First-principles data

CaAu [Cmcm] by r²SCAN => hyperbolic bandwidth 0.00 eV, average imaginary part of the interband relative permittivity (800–2500 nm) 25
Mg₂Cu₃Ga₂ [C2/m] by r²SCAN => hyperbolic bandwidth 0.00 eV, average imaginary part of the interband relative permittivity (800–2500 nm) 40
Mg₂Pd₂Al [Immm] by r²SCAN => hyperbolic bandwidth 0.00 eV, average imaginary part of the interband relative permittivity (800–2500 nm) 24
Zr2VNi [P4/mmm] by r²SCAN => hyperbolic bandwidth 0.00 eV, average imaginary part of the interband relative permittivity (800–2500 nm) 40
BaCu6Ge2 [P4/mmm] by r²SCAN => hyperbolic bandwidth 0.00 eV, average imaginary part of the interband relative permittivity (800–2500 nm) 29
Ta₂Nb₅Ru [Pbam] by r²SCAN => hyperbolic bandwidth 0.00 eV, average imaginary part of the interband relative permittivity (800–2500 nm) 43
Sc3Pt2Au3 [P-62m] by r²SCAN => hyperbolic bandwidth 0.00 eV, average imaginary part of the interband relative permittivity (800–2500 nm) 39
La₂IrCuGe₄ [Amm2] by r²SCAN => hyperbolic bandwidth 0.00 eV, average imaginary part of the interband relative permittivity (800–2500 nm) 38
Mg3Cu8In [R3m] by r²SCAN => hyperbolic bandwidth 0.00 eV, average imaginary part of the interband relative permittivity (800–2500 nm) 29
Zr₇Co₂Pd₂ [Imm2] by r²SCAN => hyperbolic bandwidth 0.00 eV, average imaginary part of the interband relative permittivity (800–2500 nm) 46
V6W5Ru [Immm] by r²SCAN => hyperbolic bandwidth 0.00 eV, average imaginary part of the interband relative permittivity (800–2500 nm) 40
safflorite (cobalt diarsenide) [Pnnm] by r²SCAN => hyperbolic bandwidth 0.37 eV, average imaginary part of the interband relative permittivity (800–2500 nm) 5.6
SrPd2Sn [R-3m] by r²SCAN => hyperbolic bandwidth 0.53 eV, average imaginary part of the interband relative permittivity (800–2500 nm) 4.5
PtAu₁₅ [P-6m2] by r²SCAN => hyperbolic bandwidth 0.00 eV, average imaginary part of the interband relative permittivity (800–2500 nm) 14
CaLa₂MgCo [P4/mmm] by r²SCAN => hyperbolic bandwidth 0.00 eV, average imaginary part of the interband relative permittivity (800–2500 nm) 36
Ta3Nb2Ru [Imma] by r²SCAN => hyperbolic bandwidth 0.00 eV, average imaginary part of the interband relative permittivity (800–2500 nm) 41
Sc₄MgRu₃ [P4/mmm] by r²SCAN => hyperbolic bandwidth 0.00 eV, average imaginary part of the interband relative permittivity (800–2500 nm) 31
Sc6C2NS3 [C2/m] by r²SCAN => hyperbolic bandwidth 0.06 eV, average imaginary part of the interband relative permittivity (800–2500 nm) 0.13
Zr4W3 [P6/mmm] by r²SCAN => hyperbolic bandwidth 0.00 eV, average imaginary part of the interband relative permittivity (800–2500 nm) 48
Hf₂Ti₃TaN₆ [C2/m] by r²SCAN => hyperbolic bandwidth 0.00 eV, average imaginary part of the interband relative permittivity (800–2500 nm) 24
Hf₄MnCu [P4/mmm] by r²SCAN => hyperbolic bandwidth 0.00 eV, average imaginary part of the interband relative permittivity (800–2500 nm) 42
RaAsF [Cmcm] by r2SCAN+rVV10 => hyperbolic bandwidth 1.84 eV, average imaginary part of the interband relative permittivity (800–2500 nm) 0.68
ScCu₈ [I4/mmm] by r²SCAN => hyperbolic bandwidth 0.00 eV, average imaginary part of the interband relative permittivity (800–2500 nm) 47
Sc3Ag2Zn4 [C2/m] by r²SCAN => hyperbolic bandwidth 0.00 eV, average imaginary part of the interband relative permittivity (800–2500 nm) 35